- monoclinic zinc tungstate, electron trapped by its own lattice distortion: r²SCAN energy gain upon self-trapping 0.10 eV, energy level below the conduction band minimum 0.68 eV, energy cost of the lattice distortion 0.58 eV, hopping activation energy E<sub>a</sub> 0.04 eV
- tetragonal MgAg<sub>2</sub>SiS<sub>4</sub> [I-4], electron trapped by its own lattice distortion: r²SCAN (remark: no self-trapped carrier was found) energy gain upon self-trapping 0.00 eV
- Ba4PtTi2O10 [Cmce], self-trapped electron: r²SCAN energy gain upon self-trapping 0.23 eV, energy level below the conduction band minimum 0.75 eV, energy cost of the lattice distortion 0.52 eV
- Ba2CaWO6 [I4/m], self-trapped hole: r²SCAN energy gain upon self-trapping 0.68 eV, height of the level above the top of the valence band 2.15 eV, energy cost of the lattice distortion 1.47 eV
- Ga3AlN4 [P-43m], self-trapped hole: r²SCAN (remark: no self-trapped carrier was found) energy gain upon self-trapping 0.00 eV
- Pb6B10O21 [P-1], self-trapped hole: r²SCAN energy gain upon self-trapping 0.44 eV, height of the level above the top of the valence band 1.60 eV, energy cost of the lattice distortion 1.16 eV
- monoclinic Er<sub>3</sub>NdS<sub>6</sub> [P2<sub>1</sub>/m], small hole polaron: r²SCAN (remark: no self-trapped carrier was found) energy gain upon self-trapping 0.00 eV
- tetragonal MgBaO<sub>2</sub> [P4/nmm], electron trapped by its own lattice distortion: r²SCAN (remark: no self-trapped carrier was found) energy gain upon self-trapping 0.00 eV
- hexagonal Ta<sub>6</sub>Sr<sub>3</sub>Si<sub>4</sub>O<sub>26</sub> [P-62m], small hole polaron: r²SCAN energy gain upon self-trapping 1.05 eV, height of the level above the top of the valence band 2.65 eV, energy cost of the lattice distortion 1.60 eV
- stannite-type InZn<sub>2</sub>CuS<sub>4</sub>, small hole polaron: r²SCAN (remark: no self-trapped carrier was found) energy gain upon self-trapping 0.00 eV
- β-strontium imide, small hole polaron: r²SCAN energy gain upon self-trapping 0.10 eV, height of the level above the top of the valence band 0.90 eV, energy cost of the lattice distortion 0.80 eV, hopping activation energy E<sub>a</sub> 0.03 eV
- orthorhombic ordered GeSe<sub>0.5</sub>S<sub>0.5</sub> [Pmc2<sub>1</sub>], small hole polaron: r²SCAN+rVV10 (remark: no self-trapped carrier was found) energy gain upon self-trapping 0.00 eV